First-principles data

Compound; Space group; System; Theory; Remark; Result; expt.
Li2AgBiO4; P2/c, No. 13; -; r2SCAN meta-GGA; -; volume 11.7 Å³/atom; -
LiH (lithium hydride); R-3m, No. 166; V_H^{0}, under -2.4% of biaxial strain in the (111) plane, 54-atom cell; PBE+D3(BJ); -; "theoretical widest gap near the Fermi level 1.758 eV; theoretical gap between filled and empty levels 0.873 eV"; -
LiAg3Bi2O6; P6322; -; r2SCAN meta-GGA; -; volume 15.6 Å³/atom; -
Cs2MnPdCl6; I4/mmm; -; r2SCAN+U+rVV10; -; theoretical least direct gap 0.83 eV; -
Rb3SnBiH2; R3m, No. 160; -; r2SCAN+rVV10; -; "density 4.25 g/cm³; energy above competing phases 46 meV/atom; cohesive energy 2.18 eV/atom"; -
Ba2HgWO6; R-3; -; r2SCAN meta-GGA; -; "density 8.31 g/cm³; energy above competing phases 39 meV/atom; cohesive energy 5.36 eV/atom"; -
Cd4TlP3; P4/mmm, No. 123; temperature: 300; PET-OMAD, anharmonic (SCPH), static frequency at 300 K (on a structure that the potential relaxed and DFT didn't); -; static frequency of the lowest optical mode at Γ at 300 K by SCPH in a learned potential 14 cm⁻¹; -
ScMoBe4; P-6m2; -; rev-vdW-DF2; -; "density 4.29 g/cm³; states at Fermi level 0.757 per eV per atom"; -
LaAuAl; Pnma, No. 62; -; r2SCAN meta-GGA; -; "density 8.67 g/cm³; energy above competing phases 23 meV/atom; cohesive energy 4.44 eV/atom; states at Fermi level 0.82 per eV per atom"; -
HfPtGe; Pnma, No. 62; -; r2SCAN meta-GGA; -; "density 14.74 g/cm³; energy above competing phases 112 meV/atom; cohesive energy 6.29 eV/atom; states at Fermi level 0.05 per eV per atom"; -
Li3TlF6; R3, No. 146; -; r2SCAN meta-GGA; -; volume 10.8 Å³/atom; -
CoTi2; Fm-3m; -; GGA-PBEsol; -; "density of states within about 0.2 eV of the Fermi level 0.961 states/eV per atom; mean Fermi velocity 2.781 10⁵ m/s"; -
NbSiC2; P6_3mc, No. 186; -; r2SCAN meta-GGA; -; formation energy 0.03 eV/atom; -
cubic TlCaF3; -; -; r2SCAN meta-GGA; -; "density 5.71 g/cm³; energy above competing phases 43 meV/atom; cohesive energy 4.62 eV/atom"; -
Cs7Ni2F11; I4/mmm, No. 139; -; GGA-PBEsol; -; magnetic moment 0.00 μB/atom; -
Cs2RuCl4F2; I4/mmm; -; r2SCAN+rVV10; the magnetic order is undecided; "largest atomic moment 1.14 μB; magnetisation 0.00 T; lead of parallel spins over the best other order -1 meV per magnetic atom"; -
rock-salt hafnium nitride; -; +1% biaxial strain in the (001) plane; GGA-PBEsol; -; "resistivity times mean free path, ρλ (in the basal plane) 6.631 10⁻¹⁶ Ω m²; resistivity times mean free path, ρλ (along c) 6.516 10⁻¹⁶ Ω m²; energy relative to the unstrained cell 4.684 meV/atom; mean in-plane stress, positive in tension 6.460 GPa"; -
YCu5Al7; Imm2, No. 44; -; r2SCAN meta-GGA; -; "share of sunlight that a flat surface absorbs 36 %; plasmonic quality −ε1/ε2 at 555 nm 0.13; reflectance at 555 nm 62 %; transmittance of daylight through a film 10 nm thick 14 %; contrast of the reflectance between polarisations at 555 nm 2 points; ratio of the second-greatest to the greatest of the three principal plasma energies 0.84"; -
HgAl8As9; I-4m2, No. 119; (100) facet, another cut; r2SCAN meta-GGA; -; work function 5.56 eV; -
Ni2AlSi; Fm-3m, No. 225; -; phonons alone in r2SCAN, at 300 K; -; mean free path of electrons at 300 K in r2SCAN 12.5 nm; -
ordered Rb0.75Na0.25Sn; Cmcm, No. 63; -; GGA-PBE; -; volume 41.3 Å³/atom; -
HfWCN; P3m1; -; r2SCAN meta-GGA; without LO-TO splitting; highest zone-center phonon 713 cm-1; -
Sb2SeTe2; -; 2D sheet; PET-OMAD-S (machine-learned potential); -; lowest optical phonon at the zone centre (negative if imaginary) 43.96 cm⁻¹; -
NaLiZnS2; P3m1, No. 156; -; r2SCAN meta-GGA; -; formation energy -1.26 eV/atom; -
LiSc2TaN4; I4/mmm; no spin; r2SCAN meta-GGA; -; volume 10.7 Å³/atom; -
ThO2; Fm-3m; -; r2SCAN+rVV10; -; "density 10.05 g/cm³; energy above competing phases -372 meV/atom; cohesive energy 8.27 eV/atom"; density 10 g/cm³ (face-centered cubic, 298 K, x-ray), cohesive energy 8.022 eV per atom (heats of formation)
BaIr2B2; I4/mmm, No. 139; -; GGA-PBE; -; volume 17.9 Å³/atom; -
LiSrH3 (strontium lithium hydride); P6_3/mmc, No. 194; -; r2SCAN meta-GGA; -; "density 2.96 g/cm³; energy above competing phases 7 meV/atom; cohesive energy 2.68 eV/atom"; LiSrH3 (perovskite, Pm-3m): density 2.877 g/cm³ (X-ray powder diffraction)
BaEu2PtO5; P4/mbm; -; r2SCAN meta-GGA; -; theoretical band gap 0.00 eV; -
rock-salt tin monophosphide; -; -; PET-OMat-S (machine-learned potential); -; bulk modulus 66 GPa; -
Zn2P2S6 (zinc phosphorus trisulfide); P-1, No. 2; -; r2SCAN+rVV10; -; theoretical band gap of a free layer 3.45 eV; -
K3CdAsTe; Pmc2_1, No. 26; -; HSE06 with spin-orbit coupling; -; "band gap with spin-orbit coupling in HSE06 1.13 eV; spin splitting at the valence edge in HSE06 0.000 meV; Rashba coefficient of the valence edge in HSE06 0.04 eV Å; spin splitting at the conduction edge in HSE06 0.000 meV; Rashba coefficient of the conduction edge in HSE06 0.09 eV Å; share of the conduction edge's spins on one axis in HSE06 98 %"; -